Calculations on Co substituting for Cu (site 1 of 2) in PtNiCu2 in I-4m2 (10% Co) with PBEsol+DMFT yield a largest long-lived d-shell local moment in the paramagnetic state of 1.497 μB and a largest instantaneous d-shell magnetic moment of 1.847 μB.
With r²SCANh, we obtain for Sr2MnGe3(PO4)6 in P-1, triclinic (remark: the magnetic order is undecided) a net magnetization of 0.14 μB/atom.
With r²SCAN+rVV10, we obtain for Ia-3d Y3Al5O12(110) on I4/mmm Bi2O2Te(103) a shortest nearest-neighbour distance across the interface of 1.75 Å.
Calculations on Zn3InAlO6 in R3m with strained cells' stresses (r²SCAN) yield an AMSET input longitudinal modulus of 246 GPa.
With DFT-r2SCAN, we obtain for Y6Au5Sn in Cmmm, orthorhombic a spectral width of the indefinite-permittivity range of 0.00 eV and an avg. Im ε_inter for λ from 800 to 2500 nm of 32.
Calculations on Sc4Ag3Al in R-3m, rhombohedral with DFT-r2SCAN yield a free-carrier plasma energy without interband screening of 4.16 eV, a lowest of the three principal unscreened plasma energies of 3.69 eV, an energy of the lowest plasmon mode of 12.06 eV, a plasmonic quality factor −ε1/ε2 at 633 nm of 0.01, a solar absorptivity of the opaque material of 46 % and a visible light transmission (VLT) through a 10 nm film of 36 %.
Calculations on Sc4BCl6 in Pbam, orthorhombic with DFT-r2SCAN yield a per-atom electron population of the occupied Sc(3d) states of 1.6, an occupied Sc 3d band center relative to the Fermi level of -3.25 eV, a per-atom electron population of the occupied B(2p) states of 2.9, an occupied B 2p band center relative to the Fermi level of -1.65 eV, a per-atom electron population of the occupied Cl(3p) states of 5.4 and an occupied Cl 3p band center relative to the Fermi level of -5.61 eV.
With DFT-r2SCAN, we obtain for Sr4IrO6 in R-3c, rhombohedral a bulk modulus B of 106 GPa.
With MACE-MPA-0 (machine-learned potential), we obtain for La2Cr4SiGe3C2 in I4mm, tetragonal a V/N of 15.3 Å³ per atom.
With r²SCAN+rVV10, we obtain for C8H12O3 in P-1, triclinic an effective mass of holes at 3° to the a-axis of 6.5 mₑ and an effective hole mass along a direction tilted 5° from the normal to the a–b plane of 8.6 mₑ.
Calculations on Al2GeO4(OH)2 in C2/c with DFT-r2SCAN yield a principal EFG component Vzz at the Al site of 0.87 ×10²¹ V/m², an aluminum electric field gradient (EFG) asymmetry parameter of 0.71, an Al NQCC (absolute value) of 3.08 MHz, a highest Al NQR frequency of 0.855 MHz, a principal EFG component Vzz at the Ge site of 5.15 ×10²¹ V/m² and a germanium electric field gradient (EFG) asymmetry parameter of 0.24.
Calculations on SrLa2O4 (100) in Fd-3m, cubic with r²SCAN+rVV10 yield a surface semilocal EA of 0.50 eV and a depth of the valence band maximum below the vacuum level in semilocal DFT of 4.69 eV.
Calculations on CuAuGa in I4mm, tetragonal with DFT-r2SCAN yield a CIELAB lightness of 86, a CIELAB a* (+ red, − green) of 7, a CIE 1976 b* coordinate of 12 and a C* (CIELAB color) of 14.
With DFT-r2SCAN, we obtain for NiGaAl4 in I4_1/amd, tetragonal a PDOS(EF) of nickel 3d orbitals per eV per atom of Ni of 0.10, a PDOS(EF) of gallium 4s orbitals per eV per atom of Ga of 0.020, a PDOS(EF) of gallium 4p orbitals per eV per atom of Ga of 0.28 and a PDOS(EF) of aluminum 3p orbitals per eV per atom of Al of 0.19.
Calculations on CaZnVF6 in P-31c, trigonal with r²SCAN + SOC yield an anisotropy constant K of 0.031 MJ/m³, a magnetic anisotropy energy (MAE) of 0.023 meV per magnetic atom and a spin magnetization of 0.29 T.
With HSE06 + SOC, we obtain for holes in LaSiP3 in P2_1/c, monoclinic a peak thermoelectric power factor per relaxation time at 300 K of 26 ×10¹⁰ W/(m K² s), a peak thermoelectric power factor per relaxation time at 600 K of 41 ×10¹⁰ W/(m K² s) and a peak thermoelectric power factor per relaxation time at 900 K of 52 ×10¹⁰ W/(m K² s).
Calculations on ZrNbB4 in P6/mmm, hexagonal with DFT-r2SCAN yield a bulk modulus B of 268 GPa.
Calculations on Ca3BeN2O in P4/mmm with DFT-HSE06 yield a minimum optical phonon frequency ω_min at the Γ point (imaginary modes negative) of 127.9 1/cm.
Calculations on CuMo2O7 in P2/c, monoclinic with r²SCAN+U yield a bulk modulus B of 35 GPa.
With DFT-HSE06, we obtain for Rb2TiF6 in Fm-3m, cubic a calculated minimum direct energy gap of 7.348 eV and a median photon energy hν for optical transitions of 15.54 eV.
With DFT-r2SCAN, we obtain for LaRhZnGe2 in I-4m2, tetragonal a free-carrier plasma energy without interband screening of 3.73 eV, a lowest of the three principal unscreened plasma energies of 3.53 eV, an energy of the lowest plasmon mode of 14.94 eV, a solar absorptivity of the opaque material of 47 %, a visible light transmission (VLT) through a 10 nm film of 26 % and a spectral width of the indefinite-permittivity range of 0.00 eV.
With DFT-r2SCAN, we obtain for U3TiGe5 (10-10) in P6_3/mcm, hexagonal a surface energy γ of 1.27 J/m^2.
Calculations on Cs2ZrCl6 (111) deposited on cubic ZrO2 (111) with r²SCAN+rVV10 with HSE06 band edges yield an Ev(Cs2ZrCl6) - Ev(ZrO2) of -0.471 eV and an Ec(Cs2ZrCl6) - Ec(ZrO2) of -0.543 eV.
With DFT-r2SCAN, we obtain for HfNiGe in F-43m, cubic (calculated at 600 K) a median heat-carrier MFP of 55 nm, a median velocity of the phonons responsible for heat conduction of 2.8 km/s and a median τph (heat carriers) of 17 ps.
With DFT-r2SCAN, we obtain for hexagonal Ga2S3 in P61 (remark: signs depend on the cell's orientation) an ionic contribution to the electro-optic coefficient r33 of 1.65 pm/V, an ionic contribution to the electro-optic coefficient r13 of -1.05 pm/V, an ionic contribution to the electro-optic coefficient r51 of -0.36 pm/V and an ionic contribution to the electro-optic coefficient r41 of 0.19 pm/V.
Calculations on CsRb2MnO4 in I-42m, tetragonal (under 0.5 GPa pressure) with AM05 yield a net magnetization of 0.25 μB/atom.
With DFT-r2SCAN, we obtain for Sc3NiRu2 in Cmmm, orthorhombic a shortest Sc–Ru distance of 2.72 Å and a shortest Sc–Ni distance of 2.76 Å.
Calculations on W5Mn2B6 in Amm2, orthorhombic with DFT-r2SCAN (remark: the magnetic order is undecided) yield a maximum local magnetic moment of 2.83 μB, a saturation magnetic polarisation Js of 0.00 T, a magnitude of the spin polarization at the Fermi level of 0.00 % and a ferromagnetic stabilization energy relative to the lowest competing magnetic order of -2 meV per magnetic atom.
With mBJ, we obtain for a v_Zn^{×} center (site 3 of 3) in MgZn5O6 in P2, monoclinic (24-atom supercell) a total spin moment ms of the cell of 2 μB and a maximum local spin moment of 0.508 μB.
Calculations on LaCu2BiO2Te2 in Cm, monoclinic with DFT-PBEsol (remark: doubtful: it relaxed to a cell whose proportions differ from the given one's by over 8%) yield a CBM effective mass of 0.23 mₑ.
With DFT-r2SCAN, we obtain for Sm3MnGaS7 in P6_3, hexagonal (calculated at 600 K) a force from third-order IFCs as % of that from second-order IFCs at classical thermal displacements of 25, a four-phonon share of heat-carrying phonon scattering in per cent of 9 and a tunnelling contribution as a percentage of thermal conductivity of 27.
With r²SCAN+rVV10, we obtain for In(TeO3)F in P2_1/c, monoclinic a one-dimensional rms displacement of In atoms at 298 K of 0.088 Å, a one-dimensional rms displacement of Te atoms at 298 K of 0.087 Å, a one-dimensional rms displacement of O atoms at 298 K of 0.106 Å and a one-dimensional rms displacement of F atoms at 298 K of 0.131 Å.